| Formula | Symmetry | System | measured | Functional | Remark | Result |
|---|---|---|---|---|---|---|
| orthorhombic GaLiO$_2$ | Pna2$_1$, no. 33 | - | - | BLYP | - | incompressibility 82 GPa |
| marcasite-type FeSe2 | Pnnm | at 300 K | - | r2SCAN | - | cubic anharmonic force as a percentage of the harmonic force at classical thermal displacements 11; 4ph percentage of the scattering rate of heat-carrying modes 5; Wigner coherence term as a percentage of total κ$_L$ 0.00 |
| cubic NaBr(100) with a hexagonal MnSb(10$\bar{1}$0) overlayer, coincidence cell 2 | - | - | - | r2SCAN+rVV10 | - | shortest distance across the interface 3.55 angstrom; potential step due to the interface dipole 0.258 eV |
| CsSc3Te4 | P-3m1 | - | - | r2SCAN+rVV10 | - | incompressibility 44 GPa |
| cubic GaN(110) with a body-centered cubic W(110) overlayer | - | - | - | r2SCAN+rVV10 | this method failed a lab check: work of separation | work of separation 3.24 J/m² |
| tetragonal IrTi$_2$ (100) surface | I4/mmm, no. 139 | 6.1 Å film | - | r2SCAN | - | specific surface energy 2.78 J/m² |
| cubic BiAu$_4$Ca | F$\bar{4}$3m, no. 216 | - | - | r2SCAN | metallic, and in good metals electrons carry most of the heat | ratio of bulk modulus to shear modulus 3.82; P-wave velocity V$_P$ 3.17 km s⁻¹; transverse acoustic velocity 1.40 km s⁻¹; average sound velocity 1.58 km s⁻¹; Debye characteristic temperature 170 K; amorphous limit of the lattice thermal conductivity 0.43 W/(m·K) |
| tetragonal V$_2$Hf (001) surface | I4$_1$22, no. 98 | terminated by a half-occupied layer of V, with Hf beneath | - | r2SCAN | - | direction-averaged surface stress (tensile positive) 2.1 N/m |
| orthorhombic BaCsAsS$_4$ | Pnma, no. 62 | - | - | r2SCAN | - | heat of formation -1.26 eV per atom |
| monoclinic CuSO$_4$ | C2/c, no. 15 | - | - | r2SCAN | - | mean on-site force constant Φ$_{ii}$ of Cu 221 N/m; mean on-site force constant Φ$_{ii}$ of S 1171 N/m; mean on-site force constant Φ$_{ii}$ of O 368 N/m |
| Sr2VMoO6 | Cmmm | - | - | r2SCAN+U | - | energy above hull (E$_{hull}$) 16 meV/atom; ρ 5.70 g/cm³ |
| monoclinic Tl$_3$AtF$_2$ | P2$_1$/m, no. 11 | - | - | r2SCAN+rVV10 | - | electron effective mass for density of states calculations 1.6 m_0; effective conduction band density of states (300 K) 5e+19 cm⁻³; energy difference between the first and second conduction bands 0.12 eV; valence-band hole effective mass 0.58 m_0; density of states effective mass of holes 0.68 m_0; effective valence band density of states (300 K) 1.4e+19 cm⁻³ |
| tetragonal Rh$_2$MnSc | P4/mmm, no. 123 | - | - | r2SCAN | - | spontaneous magnetization 0.86 T; P(E$_F$) 17 % |
| Ruddlesden-Popper Zr$_3$Ba$_4$S$_{10}$ | I4/mmm, no. 139 | - | - | r2SCAN | - | heat of formation -2.19 eV per atom |
| KSnH3 | P21/m | - | - | r2SCAN | - | heat of formation -0.12 eV per atom |
| triclinic CuMn$_2$P$_3$O$_{12}$ | P$\bar{1}$, no. 2 | - | - | HSE06 | - | size of the largest magnetic moment inside any manganese atomic sphere 3.29 μ_B; size of the largest magnetic moment inside any copper atomic sphere 0.81 μ_B |
| Li2Ca5F12 | C2/m | - | - | r2SCAN | - | energy above hull (E$_{hull}$) 67 meV/atom; atomization energy per atom 5.22 eV per atom; ρ 2.95 g/cm³ |
| Cr3Si-type RhNb$_3$ | - | W at the Nb position (WNb), 8.33% W | - | r2SCAN | - | unit cell dimension a 5.133 angstrom; mean dopant–neighbour distance over the 14 closest atoms 2.967 angstrom; relative change in volume per atom -0.879 % |
| orthorhombic Nb$_2$Mg$_3$O$_8$ | Cmce, no. 64 | H interstitial (H$_{i}$) | - | r2SCAN with HSE06 band edges | - | (+/0) CTL above the VBM 4.49 eV; (+/0) CTL below the CBM 1.62 eV; (0/−) CTL above the VBM 4.55 eV; (0/−) CTL below the CBM 1.56 eV |
| L12 FePd3 | Pm-3m | at 600 K | - | r2SCAN | - | frequency at 50% cumulative lattice thermal conductivity 72 cm^-1; frequency at 90% cumulative lattice thermal conductivity 156 cm^-1 |
| NaHgIn | P-6m2 | - | - | r2SCAN | - | absorption cross section per unit volume of a small sphere in water from 400 to 700 nm 20 μm²/μm³; absorption cross section per unit volume of a small sphere in water from 700 to 1350 nm 2.0 μm²/μm³ |
| ScZnCrO4 | Imma | neutral Sc vacancy, 28-atom cell | - | HSE06 | - | calculated largest energy gap near the Fermi level 0.823 eV; calculated energy of the lowest unoccupied state relative to the highest occupied state 0.547 eV; total magnetization of the cell 1 μ_B; maximum spin magnetic moment on a single atom 2.463 μ_B |
| orthorhombic HgGeSe | Pmn2$_1$, no. 31 | - | - | r2SCAN+rVV10 shifted to the HSE06 gap | - | a-axis refractive index at 589 nm 4.87; real part of the refractive index for E ∥ b at 589 nm 5.33; index of refraction along c at a wavelength of 589 nm 5.31 |
| γ-Nb$_4$N$_3$ | I4/mmm, no. 139 | - | NbN0.75 (alloy, tetragonal, I4/mmm): density 8.32 g/cm³ (300 K, 42.9 at.% N) | r2SCAN | - | ρ 8.25 g/cm³; decomposition energy ΔE$_d$ (compound minus competing phases) 80 meV/atom; atomization energy per atom 6.85 eV per atom; Fermi-level density of states 0.36 per eV per atom |